Calculated properties

tetragonal GaSb2O4Br (P4/mmm, tetragonal) by MACE-MPA-0 (machine-learned potential) => unit cell volume (Z = 1) 122.3 Å³, volume per atom 15.28 Å³